Simulation summary

Formula  Space group  Case  Method  Remark  ΔE_f [eV per atom]
LaY0.75Pd0.25O3  Pnma  random alloy  r²SCAN  -  -3.33
orthorhombic Ca3Fe2O5  #71  -  WC  doubtful: it includes the strain energy of another functional's geometry  -2.44
rhombohedral Sc6TaTe7I7  #155  -  r²SCAN+D4  -  -1.21
orthorhombic IrCo5Ni  #63  -  MACE-MPA-0 (machine-learned potential)  -  0.03